{"formula": "lakargiite (CaZrO3)", "case": "(010)-oriented surface", "xc": "r2SCAN+U", "surface energy σ [J m⁻²]": 1.4}